Calculated properties

Pb$_{2}$ZnI$_{6}$ [P$\bar{3}$1m, trigonal] | HSE06+D3 (remark: without LO-TO splitting) | top zone-centre optical mode 125 1/cm
Ag$_{5}$ClF$_{4}$ [I4/m, tetragonal] | HSE | calculated lowest direct bandgap 1.99 eV | calculated band gap including spin-orbit coupling 1.51 eV
InAl2GaP3Sb [Pm] | r²SCAN | formation energy -0.42 eV/atom
Ba$_{3}$Bi$_{2}$Sb$_{4}$ [C2/m, monoclinic] | r2SCAN+rVV10 | intensity reflection coefficient at 450 nm 47 % | intensity reflection coefficient at 550 nm 44 % | intensity reflection coefficient at 633 nm 44 % | intensity reflection coefficient at 650 nm 44 %
LiRuCl$_{2}$F$_{4}$ [P$\bar{4}$2$_{1}$m, tetragonal] | r2SCAN+rVV10 shifted to the HSE06 gap | calculated blueshift of the absorption onset from the bandgap 0.04 eV | threshold energy for direct absorption of 10 per micrometer 2.33 eV | 589 nm absorption coefficient due to k-conserving transitions 0.00 per μm | ideal PCE at 0.5 μm absorber thickness (direct transitions only) 18.0 %
C$_{20}$H$_{13}$Cl$_{2}$N$_{3}$ [P$\bar{1}$, triclinic] | r2SCAN+rVV10 | distance to the convex hull 290 meV/atom | cohesion energy 5.29 eV/atom | ρ$_{calc}$ 1.54 g/cm3
NbSe$_{2}$Br$_{2}$ [P$\bar{1}$, triclinic] | HSE06+D3(BJ) | lowest zone-centre optic mode frequency (negative when imaginary) 66.90 1/cm
Nb$_{5}$Ru$_{6}$In [P2/m, monoclinic] | r²SCAN | intensity reflection coefficient at 450 nm 60 % | intensity reflection coefficient at 550 nm 59 % | intensity reflection coefficient at 633 nm 57 % | intensity reflection coefficient at 650 nm 57 %
Rb$_{2}$AcPuTe$_{4}$ [P2/m, monoclinic] | HSE | calculated lowest direct bandgap 2.27 eV
quartz-type GeO$_{2}$, complex of Y substituting for Ge and N substituting for O | HSE (remark: N_O–Y_Ge can rearrange into a lower defect) | total spin moment for q = 0 2 μ_B | total spin moment for q = -1 1 μ_B | total spin moment for q = -2 0 μ_B
Bi$_{2}$Ge$_{3}$S$_{6}$ [C2/m, monoclinic] | HSE06 with spin–orbit coupling | intrinsic Seebeck coefficient along the direction of highest electrical conductivity at room temperature -298 μV/K | intrinsic Seebeck coefficient along the direction of highest electrical conductivity at 600 K -265 μV/K | intrinsic Seebeck coefficient along the direction of highest electrical conductivity at 900 K -201 μV/K | undoped Seebeck coefficient along the second-best conducting direction at room temperature -16 μV/K | undoped Seebeck coefficient along the second-best conducting direction at 600 K -193 μV/K | undoped Seebeck coefficient along the second-best conducting direction at 900 K -202 μV/K
CrZn$_{3}$Se$_{4}$ [P$\bar{4}$3m, cubic], FM ordering | GGA-PBEsol | atomic volume 22.3 A^3/atom
Be$_{2}$Si$_{2}$AsP$_{3}$ [C2, monoclinic] | r²SCAN | atomic volume 17.2 A^3/atom
orthorhombic Sr3CoTaO7 [#41] | r2SCAN+U | formation energy -2.89 eV/atom
Ba3CrO6 [Cmc21] | r2SCAN with spin–orbit coupling (remark: The undoped crystal's own electrons and holes change the coefficient by 10 μV/K or more up to 10¹⁸ per cm³ at 600 K and up to 10¹⁹ at 900 K, and the second set's often at heavier doping and lower temperature too. Those values hang on the gap, and on giving electrons and holes the same relaxation time. r2SCAN usually makes a gap too narrow. HSE06 gives these bands a gap of 1.86 eV) | intrinsic σ/τ along the a axis at 600 K 0.00020 ×10¹⁸ per Ω m s | intrinsic σ/τ along the a axis at 900 K 0.0043 ×10¹⁸ per Ω m s | ratio of b-axis electrical conductivity to relaxation time at 600 K without doping 0.00019 ×10¹⁸ per Ω m s | ratio of b-axis electrical conductivity to relaxation time at 900 K without doping 0.0037 ×10¹⁸ per Ω m s | intrinsic electrical conductivity in the c direction divided by the relaxation time at 600 K 0.0057 ×10¹⁸ per Ω m s | intrinsic electrical conductivity in the c direction divided by the relaxation time at 900 K 0.14 ×10¹⁸ per Ω m s
Si$_{2}$Se$_{3}$S [Cm, monoclinic], F substituting for S | r2SCAN+rVV10 with HSE06 band edges | trap level E$_{t}$ − E$_{v}$ (0/+) 1.01 eV | trap depth E$_{c}$ − E$_{t}$ (0/+) 1.88 eV | trap level E$_{t}$ − E$_{v}$ (-/0) 1.97 eV | trap depth E$_{c}$ − E$_{t}$ (-/0) 0.92 eV
CuCr$_{5}$Se$_{8}$ [F$\bar{4}$3m, cubic], 600 K | r²SCAN | wavenumber below which modes carry 50% of the heat in a polycrystal with 100 nm grains 49 1/cm | wavenumber below which modes carry 90% of the heat in a polycrystal with 100 nm grains 104 1/cm
YAlN$_{2}$ [P3$_{1}$21, trigonal] | r²SCAN | r2SCAN-calculated ε$_{inf}$ 5.62
wurtzite-stannite Li$_{2}$CdGeS$_{4}$ | r2SCAN+rVV10 | formation energy -1.00 eV/atom
CuScSnS$_{3}$ [P2$_{1}$/m, monoclinic], 119Sn nuclear gamma resonance (NGR) spectrum | r²SCAN | Sn Mössbauer shift δ (w.r.t. CaSnO$_{3}$ or SnO$_{2}$) 4.04 mm/s | ΔE$_{Q}$(Sn) -0.26 mm/s | electric field gradient V$_{zz}$ at Sn 3.18 ×10²¹ V/m² | EFG asymmetry parameter η at the Sn site 0.08
KLuS$_{2}$ [R$\bar{3}$m, rhombohedral] | r²SCAN | conduction-band Fröhlich electron–phonon coupling constant 1.92 | polaron binding energy E$_{pol}$ (electron) 70 meV | e⁻ polaron eff. mass 0.81 m_0 | hole–LO-phonon Fröhlich coupling α$_{h}$ 2.21 | polaronic binding energy of a hole 81 meV | polaronic hole mass 1.3 m_0
Sc$_{2}$InS [R$\bar{3}$m, rhombohedral], neutral In vacancy, In-rich limit | r²SCAN | formation energy E$_{f}$ 2.32 eV
Ba$_{2}$AuHfTe$_{5}$ [Cmc2$_{1}$, orthorhombic] | r2SCAN+rVV10 | atomic volume 33.6 A^3/atom
Mn$_{2}$Ga$_{2}$Se$_{5}$ [P$\bar{3}$m1, trigonal], 300 K | r2SCAN+rVV10 | κ$_{L}$ along a in a single 100 nm grain 2.9 W m⁻¹ K⁻¹ | single-grain lattice thermal conductivity κ$_{l}$ (b axis, 100 nm grain) 2.9 W m⁻¹ K⁻¹ | c-axis lattice thermal conductivity of a single 100 nm grain 0.41 W m⁻¹ K⁻¹